{"formula": "YbSe2", "sg": "P4/nmm", "xc": "r2SCAN", "energy above hull [meV/atom]": 40, "cohesive energy [eV/atom]": 3.93, "states at Fermi level [per eV per atom]": 1.48, "unenhanced Sommerfeld coefficient [mJ/(mol K²)]": 10.47, "density [g/cm³]": 8.06, "formation energy with spin-orbit coupling [eV/atom]": -1.583}
{"formula": "Yb2Ag7", "sg": "Cmcm", "xc": "r2SCAN", "energy above hull [meV/atom]": 0.0, "cohesive energy [eV/atom]": 2.91, "states at Fermi level [per eV per atom]": 0.57, "unenhanced Sommerfeld coefficient [mJ/(mol K²)]": 12.15, "density [g/cm³]": 10.11, "formation energy with spin-orbit coupling [eV/atom]": -0.235}
{"formula": "BaPt2As2", "sg": "C2/m", "xc": "r2SCAN", "energy above hull [meV/atom]": 59, "cohesive energy [eV/atom]": 4.68, "states at Fermi level [per eV per atom]": 0.06, "unenhanced Sommerfeld coefficient [mJ/(mol K²)]": 0.70, "density [g/cm³]": 9.29, "formation energy with spin-orbit coupling [eV/atom]": -0.826}
{"formula": "YCoZnGe2", "sg": "Pmma", "xc": "r2SCAN", "energy above hull [meV/atom]": 121, "cohesive energy [eV/atom]": 4.02, "states at Fermi level [per eV per atom]": 0.31, "unenhanced Sommerfeld coefficient [mJ/(mol K²)]": 3.65, "density [g/cm³]": 7.00}
{"formula": "HfNbTe4", "sg": "P-3m1", "xc": "r2SCAN+rVV10", "energy above hull [meV/atom]": 41, "cohesive energy [eV/atom]": 4.63, "states at Fermi level [per eV per atom]": 0.38, "unenhanced Sommerfeld coefficient [mJ/(mol K²)]": 5.34, "density [g/cm³]": 7.50, "formation energy with spin-orbit coupling [eV/atom]": -0.720}
{"formula": "Sr4AlSi3", "sg": "Pmm2", "xc": "r2SCAN", "energy above hull [meV/atom]": 18, "cohesive energy [eV/atom]": 3.58, "states at Fermi level [per eV per atom]": 0.25, "unenhanced Sommerfeld coefficient [mJ/(mol K²)]": 4.80, "density [g/cm³]": 3.29}
{"formula": "Y6Mg9Co2", "sg": "Pnnm", "xc": "r2SCAN", "energy above hull [meV/atom]": 8, "cohesive energy [eV/atom]": 3.02, "states at Fermi level [per eV per atom]": 0.73, "unenhanced Sommerfeld coefficient [mJ/(mol K²)]": 29.2, "density [g/cm³]": 3.45}
{"formula": "Sr3IrAu", "sg": "C2/m", "xc": "r2SCAN", "energy above hull [meV/atom]": 69, "cohesive energy [eV/atom]": 3.62, "states at Fermi level [per eV per atom]": 0.59, "unenhanced Sommerfeld coefficient [mJ/(mol K²)]": 6.95, "density [g/cm³]": 6.49, "formation energy with spin-orbit coupling [eV/atom]": -0.424}
{"formula": "Ba5In3Ga2Sn", "sg": "P-6m2", "xc": "r2SCAN", "energy above hull [meV/atom]": 35, "cohesive energy [eV/atom]": 3.01, "states at Fermi level [per eV per atom]": 0.28, "unenhanced Sommerfeld coefficient [mJ/(mol K²)]": 7.4, "density [g/cm³]": 5.67, "formation energy with spin-orbit coupling [eV/atom]": -0.619}
{"formula": "ScHf4In5", "sg": "P4/mmm", "xc": "r2SCAN", "energy above hull [meV/atom]": 0.0, "cohesive energy [eV/atom]": 4.46, "states at Fermi level [per eV per atom]": 0.54, "unenhanced Sommerfeld coefficient [mJ/(mol K²)]": 12.7, "density [g/cm³]": 10.3, "formation energy with spin-orbit coupling [eV/atom]": -0.319}
{"formula": "LaFeGa", "sg": "C2/m", "xc": "r2SCAN", "energy above hull [meV/atom]": 184, "cohesive energy [eV/atom]": 4.09, "states at Fermi level [per eV per atom]": 0.50, "unenhanced Sommerfeld coefficient [mJ/(mol K²)]": 3.54, "density [g/cm³]": 6.78}
{"formula": "CaAuZnSi2", "sg": "I-4m2", "xc": "r2SCAN", "energy above hull [meV/atom]": 10, "cohesive energy [eV/atom]": 3.73, "states at Fermi level [per eV per atom]": 0.20, "unenhanced Sommerfeld coefficient [mJ/(mol K²)]": 2.40, "density [g/cm³]": 6.56, "formation energy with spin-orbit coupling [eV/atom]": -0.476}
{"formula": "Y3Ag2Si3", "sg": "Cmcm", "xc": "r2SCAN", "energy above hull [meV/atom]": 43, "cohesive energy [eV/atom]": 4.68, "states at Fermi level [per eV per atom]": 0.23, "unenhanced Sommerfeld coefficient [mJ/(mol K²)]": 4.32, "density [g/cm³]": 5.74}
{"formula": "Sr3ScRu2O9", "sg": "P21/c", "xc": "r2SCAN", "energy above hull [meV/atom]": 0.0, "cohesive energy [eV/atom]": 5.71, "states at Fermi level [per eV per atom]": 0.17, "unenhanced Sommerfeld coefficient [mJ/(mol K²)]": 6.0, "density [g/cm³]": 5.80}
{"formula": "Fr2CrI6", "sg": "Fm-3m", "xc": "r2SCAN+U+rVV10", "energy above hull [meV/atom]": 46, "states at Fermi level [per eV per atom]": 0.99, "unenhanced Sommerfeld coefficient [mJ/(mol K²)]": 21.06, "density [g/cm³]": 5.63, "formation energy with spin-orbit coupling [eV/atom]": -1.026}
{"formula": "HfNi2Pd", "sg": "P4/mmm", "xc": "r2SCAN", "energy above hull [meV/atom]": 65, "cohesive energy [eV/atom]": 5.50, "states at Fermi level [per eV per atom]": 0.22, "unenhanced Sommerfeld coefficient [mJ/(mol K²)]": 2.08, "density [g/cm³]": 12.18, "formation energy with spin-orbit coupling [eV/atom]": -0.567}